Within HSE, orthorhombic KTm2Cu3Se5 (Cmcm) (remark: 4f levels left out) is found to have a calculated Eg of 1.98 eV. glassy Sn22.5Si9.2Zn2.4O65.9 was studied in r²SCAN+rVV10 (remark: a learned potential made the glass), where its average Born effective charge of O equals -1.92 e, its average Born effective charge of Si equals 3.35 e, its average Born effective charge of Sn equals 3.99 e and its average Born effective charge of Zn equals 2.25 e.